Simulation summary

When ZrTaCr₂C₄ [R-3m] is calculated with PBEsol, the average DOS within approximately ±0.2 eV of the Fermi level is 0.692 states/eV per atom, the spin polarization around the Fermi energy is 45.91 % and the maximum site-projected spin moment is 1.545 μB.